CuSbAs2 (I-42d)
functional: HSE06
unit cell volume (16 atoms): 388.6 Å³

Pt2SrAs2 (P21/c)
functional: r2SCAN
unit cell volume: 400.0 Å³
number of formula units Z: 4
volume per atom: 20.00 Å³

ULi4O5 (I4/m)
functional: PBEsol
unit cell volume: 197.0 Å³
number of atoms in the cell: 20

SnGa2MgO6 (R3)
functional: WC
unit cell volume (hexagonal axes, 30 atoms): 321.0 Å³

Al3PAs2 (I-4m2)
functional: SevenNet-l3i5 (machine-learned potential)
unit cell volume: 269.7 Å³
number of atoms in the cell: 12

ordered YCoSi0.5Ge0.5 (Imma)
functional: HSE12s
unit cell volume: 426.1 Å³
number of atoms in the cell: 24

PtOF2 (C2/m)
functional: r²SCAN+rVV10
unit cell volume (Z = 8): 393.9 Å³
volume per atom: 12.31 Å³

Al3Ni4Co (Cmmm)
functional: EAM (force field)
remark: doubtful: it relaxed to a cell whose proportions differ from the given one's by over 8%
unit cell volume (Z = 2): 185.8 Å³
volume per atom: 11.61 Å³

V2MnO4 (Fd-3m)
functional: PET-OMat-S (machine-learned potential)
remark: not the ground state
unit cell volume: 656.5 Å³
number of atoms in the cell: 56

ordered HfTe0.5Se0.5 (Pc)
functional: N12-SX
unit cell volume (8 atoms): 169.7 Å³
volume per atom: 21.21 Å³

La6N2Se3S (C2/m)
functional: r2SCAN
unit cell volume: 585.6 Å³
number of formula units Z: 2

rocksalt sodium bromide
functional: PET-MAD-S 1.6 (machine-learned potential)
unit cell volume (Z = 4): 210.6 Å³
volume per atom: 26.32 Å³

Rh2Si (Fm-3m)
functional: r2SCAN
unit cell volume: 173.0 Å³
number of formula units Z: 4

GaNi2Pt (P4/mmm)
functional: HISS
remark: doubtful: it relaxed to a cell whose proportions differ from the given one's by over 8%
unit cell volume: 52.82 Å³
number of atoms in the cell: 4

lithium lanthanum orthosilicate (Pnma)
functional: r2SCAN
unit cell volume (Z = 4): 342.7 Å³

NbTaMo4 (Cmmm)
functional: HISS
unit cell volume: 192.9 Å³
number of atoms in the cell: 12

TaNbN2 (P-6)
functional: PET-OMAD-S (machine-learned potential)
unit cell volume: 135.5 Å³
number of formula units Z: 3

ScYN2 (P4/mmm)
functional: PBE
unit cell volume (Z = 1): 52.96 Å³

CH4N2O (Pnma)
functional: r²SCAN+D3(BJ)
unit cell volume (Z = 4): 253.0 Å³
volume per atom: 7.905 Å³

Be15CaSe16 (P-3m1)
functional: HSE06
unit cell volume (32 atoms): 509.8 Å³
volume per atom: 15.93 Å³

Sn8RhRu3 (P422)
functional: HSE06
unit cell volume (12 atoms): 231.6 Å³

Ga6NP2As3 (P3m1)
functional: GFN1-xTB (tight binding)
unit cell volume: 259.6 Å³
number of formula units Z: 1
volume per atom: 21.63 Å³

Ce2NBr (P63/mmc)
functional: r2SCAN
unit cell volume (8 atoms): 176.9 Å³

GeSc2S4 (I-4m2)
functional: PBEsol
unit cell volume: 278.4 Å³
number of atoms in the cell: 14
volume per atom: 19.89 Å³